First-principles data

According to DFT-r2SCAN, HoHO [F-43m] has a powder d of 3.65 pm/V, a largest d with pump and harmonic polarised alike of 4.98 pm/V, a refractive index of 2.104 and a Miller ratio of 0.091 pm/V.

At the DFT-r2SCAN level, V12NiGa3 [Pmmm] shows a largest spin moment within a sphere of 0.84 μB, a mean spin splitting in the top 1 eV of filled states of 0.021 eV, a mean spin splitting in the bottom 1 eV of empty states of 0.021 eV, a largest spin polarisation of a current of 11 % and a best other order less best altermagnet of -4.5 meV per magnetic atom.

According to DFT-r2SCAN, the (001) surface of HoMn2Ge2 [I4/mmm] (ending in half a plane of Ho over Ge and 2 Mn) has an outer atoms move out from slab middle (Ho) of -0.42 Å.

According to r2SCAN+rVV10, CuIn2Te4 [C2/m] has a bulk modulus of 30 GPa.